Ga3N2As (P63mc) / PET-OMAD-S (machine-learned potential) / conventional cell volume (12 atoms): 175.1 Å³
Pa3SbN4 (R-3m) / r2SCAN / conventional cell volume (hexagonal axes): 411.8 Å³ / number of formula units Z: 3 / volume per atom: 17.16 Å³
SrAlHO<sub>2</sub> (Ima2, orthorhombic) / r2SCANh / conventional cell volume (20 atoms): 219.4 Å³
AgHg<sub>2</sub>AlSe<sub>3</sub>S (Cm, monoclinic) / r2SCAN+rVV10 / conventional cell volume (Z = 2): 409.6 Å³